DFT results

[CHGNet 0.3.0 (machine-learned potential)] RbCuMnS2 [I-4m2]: cell volume = 220.5 Å³, number of atoms in the cell = 10, volume per atom = 22.05 Å³